DFT results

| Compound | Space group | Case | Theory | Logarithmic average phonon frequency ω$_{log}$ [meV] | λ$_{ep}$⟨(ħω)²⟩ in r²SCAN, including any correction for spin–orbit coupling [meV²] |
|---|---|---|---|---|---|
| MoB$_2$ | R$\bar{3}$m, #166 | spin-orbit: if heavy | DFT (r2SCAN) | 37.8 | 436 |